DFT results

We ran r2SCAN meta-GGA on the (211) face of L12 Ni3Pt and found that its work function is 4.69 eV.

We ran r2SCAN meta-GGA on the (10-10) face of In3Sb2 (space group P-3m1) (12.7 Å film) and found that its work function is 4.30 eV.

We ran r2SCAN meta-GGA on the (103) surface of DyIr2Si2 (space group P4/nmm) and found that its work function is 4.34 eV.

We ran r2SCAN meta-GGA on the (116) surface of HfCo2Si2 (space group I4/mmm) (no spin) and found that its work function is 4.40 eV.

We ran r2SCAN meta-GGA on the (101) face of HfTaAl6 (space group P4/mmm) and found that its work function is 4.32 eV.

When the (10-17) face of Ti5CN4 (space group R-3m) is calculated with r²SCAN+rVV10, the work function is 3.03 eV.

We ran vdW-DF2 on the (11-20) face of AgCu4Al3 (space group P3m1) (4.1 Å film) and found that its work function is 4.34 eV.

When the (11-20) surface of Bi6NbO12 (space group R-3) (ending in Bi over O and O) is calculated with r2SCAN meta-GGA, the work function is 5.24 eV.